Computed values

* VF4 in P21/c, monoclinic: r²SCAN+U+rVV10 bulk elastic modulus 29 GPa
* ordered Hg0.5Cd0.5O in R-3m, rhombohedral, Hg monovacancy: r²SCAN with HSE06 band edges (remark: further charges may be stable) 0–0 transition energy for electron capture starting from charge state +2 1.45 eV
* YScGa2N4 in C2/m, monoclinic, in the unit cell of YScIn2N4: DFT (PBEsol) frequency of the lowest Γ-point optical mode (negative values denote imaginary frequencies) -72.36 cm^-1, orientationally averaged electronic relative permittivity ε_r,∞ 10.07, directionally averaged long-wavelength refractive index 3.173
* BaRh3Si2 in Imma, orthorhombic: r2SCAN meta-GGA elastic tensor component C44 84.4 GPa, elastic tensor component C55 73.3 GPa, elastic tensor component C66 63.9 GPa
* Pb2CdSeTe2 in P3m1, trigonal, (11-20) slab, 8.7-Å-thick slab: DFT (PBEsol) surface ionization potential 4.84 eV
* ZrAgAu in Imm2: r2SCAN meta-GGA (remark: metallic, and in good metals electrons carry most of the heat) ratio of bulk modulus to shear modulus 3.39, longitudinal sound velocity 4.02 km s⁻¹, transverse elastic wave velocity v_t 1.85 km s⁻¹, mean sound speed 2.08 km s⁻¹, Debye temperature (Θ_D) 234 K, minimum phonon thermal conductivity 0.61 W m⁻¹ K⁻¹
* MgAu6In in Amm2, orthorhombic: r2SCAN meta-GGA D(E_F) 0.30 per eV per atom
* orthorhombic TiNiSi, neutral Si monovacancy, periodic cell with 24 atoms: WC N(E) within ~0.4 eV of E_F 0.697 states/eV per atom
* 1T-MnSe2 in P-3m1, +1.5% biaxial strain in the (0001) plane: r²SCAN+rVV10 out-of-plane strain normal to (0001) -1.951 %
* Sr2Cu4SnSb3 in P-4m2, tetragonal: r2SCAN meta-GGA number of electrons in occupied 3d states per Cu atom 9.8, occupied Cu 3d band center relative to the Fermi level -3.11 eV, number of electrons in occupied 5s states per Sn atom 1.7, occupied Sn 5s band center relative to the Fermi level -7.06 eV, number of electrons in occupied 5p states per Sn atom 3.1, occupied Sn 5p band center relative to the Fermi level -3.07 eV
* Cm2MoN4 in Fddd, orthorhombic: r2SCAN meta-GGA magnitude of e²qQ/h at the N site 0.909 MHz, highest ν_NQR(N) 0.894 MHz
* Ag2HgSnTe3S in Cm, electrons: r²SCAN + SOC (remark: The undoped crystal's own electrons and holes change the coefficient by 10 μV/K or more up to 10¹⁸ per cm³ at 300 K, up to 10¹⁹ at 600 K and up to 10¹⁹ at 900 K, and the second set's often at heavier doping and lower temperature too. Those values hang on the gap, and on giving electrons and holes the same relaxation time. r2SCAN usually makes a gap too narrow. HSE06 gives these bands a gap of 0.43 eV) 300 K Seebeck coefficient when doped to 1e+18 carriers per cubic centimeter -246 uV/K, 300 K Seebeck coefficient when doped to 1e+19 carriers per cubic centimeter -126 uV/K, 300 K Seebeck coefficient when doped to 1e+20 carriers per cubic centimeter -56 uV/K
* BaSr2ZrAl2O9 in P-3m1, trigonal, +0.5% (0001) biaxial strain: r²SCAN+SOC N(E) within ~0.4 eV of E_F 0.619 states/eV per atom, strain energy E_s 0.595 meV atom⁻¹, average in-plane stress (tensile positive) 1.520 GPa
* LiSGaF (LiSrGaF6) in P-31c, trigonal: r2SCAN meta-GGA elastic tensor component C11 98.9 GPa, elastic tensor component C12 41.4 GPa, elastic tensor component C13 47.3 GPa, elastic tensor component C33 95.6 GPa, elastic tensor component C44 41.9 GPa, elastic tensor component C15 18.3 GPa
* Bi2O3 in P21/c, monoclinic, H interstitial, defect formation energy minimized over growth conditions: r²SCAN with HSE06 band edges defect formation energy with E_F halfway between the VBM and CBM 0.42 eV
* ordered Mg0.5Zn2.5Ga4 in I-4, tetragonal: r2SCAN meta-GGA bulk elastic modulus 61 GPa
* SnP2Se6 in R3, rhombohedral: r2SCAN meta-GGA calculated density 4.36 g/cm^3, energy relative to competing phases -46 meV atom⁻¹, E_coh per atom 3.04 eV atom⁻¹
* SrMn2F6 in C2/m, monoclinic: r²SCAN+U elastic tensor component C11 81.2 GPa, elastic tensor component C12 35.0 GPa, elastic tensor component C13 43.8 GPa, elastic tensor component C22 105 GPa, elastic tensor component C23 23.4 GPa, elastic tensor component C33 75.9 GPa
* ScZr2Cu4Si4 in Immm, orthorhombic: r2SCAN meta-GGA average Bader volume of Sc 11.3 Å^3, average Bader volume of Zr 13.8 Å^3, average Bader volume of Cu 13.4 Å^3, average Bader volume of Si 17.9 Å^3
* ordered Mg0.5Zn0.5Se in P3m1, trigonal, free carriers (electrons): HSE06 + SOC max. power factor/τ (T = 300 K) 1.7 ×10¹⁰ W/(m K² s), max. power factor/τ (T = 600 K) 4.5 ×10¹⁰ W/(m K² s), max. power factor/τ (T = 900 K) 8.1 ×10¹⁰ W/(m K² s)
* Sc2HfCu in P4/mmm, tetragonal, uniaxial strain ∥ [001]: +0.5%: BEEF-vdW (remark: without LO-TO splitting) ω_max(Γ) 178 cm^-1
* Cu2CoGeS4 in I-42m: r2SCAN meta-GGA max. atomic moment 2.26 Bohr magnetons, net magnetization 0.00 T, E(lowest non-FM order) − E(FM) -28 meV per magnetic atom
* Lu2BiAsO8 in C2, monoclinic, -2.4% (001) biaxial strain: r²SCAN+rVV10 V/N 11.6 A^3/atom
* Mg14ZnCrO16 in Pmmm, orthorhombic: HSE06 hybrid DFT largest sphere-integrated Cr moment magnitude 3.17 Bohr magnetons
* ZrCr2 in I41/amd, tetragonal, (110) slab, terminated by half a layer of Cr over Zr: r2SCAN meta-GGA directionally averaged tensile surface stress 1.0 N/m
* Cd4Te2SeS in I-42m: r²SCAN + SOC (remark: The undoped crystal's own electrons and holes change the coefficient by 10 μV/K or more up to 10¹⁸ per cm³ at 900 K, and the second set's often at heavier doping and lower temperature too. Those values hang on the gap, and on giving electrons and holes the same relaxation time. r2SCAN usually makes a gap too narrow. HSE06 gives these bands a gap of 1.16 eV) intrinsic S at T = 600 K (DOS scattering model) -660 uV/K, intrinsic S at T = 900 K (DOS scattering model) -440 uV/K
* URuSb2 in P4/nmm, (100) surface, ending in URuSb2 over URuSb2: r2SCAN meta-GGA U magnetic moment (topmost sites, within atomic spheres) 2.31 Bohr magnetons
* BaAgSe2 in P4/mmm, tetragonal: r²SCAN+rVV10 total solar absorptance of an opaque surface 59 %, bandwidth of hyperbolic dispersion 0.88 eV, mean imaginary dielectric constant ε₂ due to interband transitions at wavelengths of 800 to 2500 nm 4.2
* YAu8Zn4 in I4/mmm, tetragonal: r2SCAN meta-GGA elastic tensor component C11 175 GPa, elastic tensor component C12 111 GPa, elastic tensor component C13 86.2 GPa, elastic tensor component C33 135 GPa, elastic tensor component C44 12.1 GPa, elastic tensor component C66 31.7 GPa
* TiNiIrSn in I-4m2: r2SCAN meta-GGA formation energy per atom -0.53 eV atom⁻¹
* A15 Zr3Au in Pm-3n, cubic: r2SCAN meta-GGA average Zr Bader charge 0.79 e, average Au Bader charge -2.38 e
* Ba4PtSi3 in Pmm2, orthorhombic: r2SCAN meta-GGA average Bader volume of Ba 30.9 Å^3, average Bader volume of Pt 36.2 Å^3, average Bader volume of Si 31.3 Å^3